triclinic C₁₂H₄N₂Se₂ [P-1], with the lattice vectors of C₁₂H₄N₂S₂ by HSE06+D3 => calculated E_g (direct) 1.168 eV
orthorhombic MgCoSnO₄ [Imma] by r2SCAN+U => magnetic moment 0.00 μ_B/atom
tetragonal SrBe₂N₂ [I4/mcm] by hybrid DFT (HSE06) => calculated direct band gap 3.19 eV, calculated band gap including spin-orbit coupling 3.06 eV
MgHgSi2As4 [I-4], holes by r2SCAN + spin-orbit coupling (remark: The undoped crystal's own electrons and holes change the coefficient by 10 μV/K or more up to 10¹⁸ per cm³ at 900 K, and the second set's often at heavier doping and lower temperature too. Those values hang on the gap, and on giving electrons and holes the same relaxation time. r2SCAN usually makes a gap too narrow. HSE06 gives these bands a gap of 1.46 eV) => highest power factor normalised by the relaxation time at 300 K with a Seebeck coefficient of magnitude no less than 100 microvolts per K 21 ×10¹⁰ W/(m K² s)
amorphous Al61Mg23Ca16 oxynitride with 47% N by r2SCAN with HSE06's shift (remark: a learned potential made the glass) => calculated E_g (Tauc) 3.69 eV, index of refraction at 633 nm 1.907
IrGe(101)/InSe(0001) (P6₃/mmc) contact by r2SCAN+rVV10 with HSE06 band edges (remark: this method failed a lab check: a barrier's change between two metals on one substrate) => electron Schottky barrier 0.03 eV, hole Schottky barrier 1.10 eV
Ta3V on amorphous ZrO2 by DFT (r2SCAN) (remark: a learned potential made the glass; this method failed a lab check: effective work function on HfO₂) => EWF 4.05 eV
tetragonal RbSrSb [P4/nmm], (100) slab, film 5.6 angstroms in thickness by DFT (LDA) => VBM depth below vacuum 2.66 eV
Zn₀.₅₆₂₅Cd₀.₄₃₇₅Se/CdSe heterojunction, pseudomorphic on MgS₀.₀₆₂₅Se₀.₉₃₇₅(001) by HSE06 + spin-orbit coupling => conduction-band edge of CdSe above that of Zn₀.₅₆₂₅Cd₀.₄₃₇₅Se -0.382 eV, valence-band edge of Zn₀.₅₆₂₅Cd₀.₄₃₇₅Se above that of CdSe -0.045 eV, calculated E_g(Zn₀.₅₆₂₅Cd₀.₄₃₇₅Se) 1.747 eV, calculated E_g(CdSe) 1.320 eV
orthorhombic ScHf₃Zn₄ [Pmmm] by DFT (r2SCAN) => DOS at the Fermi level (SOC included) 0.60 per eV per atom, cohesive energy with SOC 3.76 eV per atom
trigonal LiInNpBr₆ [P-31c] by r2SCAN+rVV10 => calculated bandgap energy 0.76 eV
monoclinic Cu₂CdGeSe₂S₂ [C2], 300 K by DFT (r2SCAN) => 100 × F_cubic/F_harmonic at classical thermal displacements 22, percent of heat-carrying phonon scattering due to four-phonon processes 15, wave-like tunneling share of κ_L in percent 3
Rh2CoSb [I4/mmm] by vdW-DF2 => orbital magnetic moment μ_L of the most magnetic species 0.117 μ_B
Si₀.₇₄Mg₀.₁₈B₀.₀₈O₁.₄₁N₀.₂₅ glass by r2SCAN+rVV10 (remark: a learned potential made the glass; the cells have voids) => isochoric specific heat capacity from harmonic phonons at 500 K 1.00 kJ/(kg K), isochoric specific heat capacity from harmonic phonons at 600 K 1.07 kJ/(kg K)
tetragonal Sr₂TcO₄ [I4/mmm] by DFT (r2SCAN) => m_e* 1.40 m_e
trigonal WMo₃S₄Se₂Te₂ [P3m1], P3m1 ordered phase, 0% dissimilar pairs by r2SCAN+D3(BJ) => cell volume per atom 20.2 Å³/atom
HfTi2N2 [Immm] by hybrid DFT (HSE06) => calculated bandgap energy 0.00 eV
AlCl2F [Immm] by r2SCAN+rVV10 => m_e* 0.78 m_e
tetragonal Sr₂Cu₄GaGe₃ [P-4m2] by DFT (r2SCAN) => unscreened intraband plasma energy 5.50 eV, minimum Drude plasma frequency over polarization directions 4.84 eV, lowest plasmon energy 13.53 eV, LSPR quality factor −ε′/ε″ (λ = 633 nm) 0.83, α_s (opaque sample) 35 %, visible transmittance T_vis at a film thickness of 10 nm 43 %
rhombohedral Sr₃CdIrO₆ [R-3c] by DFT (r2SCAN) => cell volume per atom 14.2 Å³/atom
In3GaP4 [P-43m], In vacancy by r2SCAN with HSE06 band edges (remark: further charges may be stable) => transition level ε(+3/+1) measured from the VBM 0.26 eV, transition level ε(+3/+1) measured down from the CBM 1.31 eV, transition level ε(+1/-3) measured from the VBM 1.07 eV, transition level ε(+1/-3) measured down from the CBM 0.50 eV
Heusler LuAu₂In by DFT (PBEsol) => E_form -0.69 eV per atom
IrPdCuGa [F-43m], at 2.5 GPa by DFT (r2SCAN) => lowest optical-branch frequency at the BZ center (negative for an imaginary mode) 152.3 cm^-1
orthorhombic Sc₃FeGa₅ [Amm2] by DFT (r2SCAN) => E_form -0.55 eV per atom
amorphous Ga8Te80S12 by r2SCAN+rVV10 (remark: a learned potential made the glass; the alloy has partly unmixed) => isochoric specific heat capacity from harmonic phonons at 100 K 0.177 kJ/(kg K), isochoric specific heat capacity from harmonic phonons at 150 K 0.198 kJ/(kg K), isochoric specific heat capacity from harmonic phonons at 200 K 0.208 kJ/(kg K), isochoric specific heat capacity from harmonic phonons at 250 K 0.213 kJ/(kg K), isochoric specific heat capacity from harmonic phonons at 300 K 0.216 kJ/(kg K), isochoric specific heat capacity from harmonic phonons at 400 K 0.219 kJ/(kg K)
Pnma Pt2Ge3(100) on P4/mmm FeNi(100) by r2SCAN+rVV10 => work of interfacial separation 3.64 J/m2, shortest nearest-neighbour distance across the interface 2.28 Å, work function of Pt₂Ge₃ minus that of FeNi 0.168 eV
orthorhombic RbMoO₂F₃ [Imma] by r2SCAN shifted to the HSE06 gap => long-wavelength refractive index 1.68, ion-clamped dielectric constant 2.83, index of refraction at 589 nm 1.71, optical birefringence (λ → ∞) 0.237, birefringence at a wavelength of 589 nm 0.261, Abbe no. 36
rhombohedral BaCa₂Cu₂Ge₂ [R-3m] by DFT (r2SCAN) => number of electrons in occupied 4p states per Ge atom 4.1, centroid of the occupied Ge 4p PDOS (E_F = 0) -1.90 eV
tetragonal MgPt₆Al [P4/mmm] by DFT (r2SCAN) => cell volume per atom 14.9 Å³/atom
zinc-blende AlP [F-43m], +2.4% [111] uniaxial strain by DFT (PBEsol) (remark: without LO-TO splitting) => maximum zone-center phonon frequency (no LO-TO splitting) 429 cm^-1; vs experiment: unstrained AlP (zincblende, F-43m): zone-centre TO phonon 54.5 meV
tetragonal Ba₅Au₂Sn [I4/mcm] by DFT (r2SCAN) => d(log moment)/d(log volume) 0.16, bulk modulus of elasticity 23.7 GPa
hexagonal Mg₃RhAu₂In₃ [P-62m] by PBEsol + spin-orbit coupling => plasma frequency ω_p 4.9 eV, rms electron speed at E_F 0.71 ×10⁶ m/s, D(E_F) including both spins 0.35 per eV per atom, dimensionless electron–phonon coupling (EPC) strength λ 0.38, transport electron-phonon coupling constant 0.38, phonon energy at 50% of the integrated transport EPC strength λ_tr 7.8 meV